Calculated properties

Ba₃CaGa₄ [C2/m, no. 12] / DFT (r2SCAN) / magnetization 0.017 T / spin polarization at E_F 14 %